NbSiSb (P4/nmm, #129) / PBEsol+DMFT / electronic heat capacity coefficient γ: 1.359 mJ/(mol K²)
FrCo5Se8 (C2/m, #12) / DFT-r2SCAN / energy above hull: 35 meV/atom / states at Fermi level: 0.08 per eV per atom / unenhanced Sommerfeld coefficient: 2.8 mJ/(mol K²) / density: 6.97 g/cm³ / formation energy with spin-orbit coupling: -0.424 eV/atom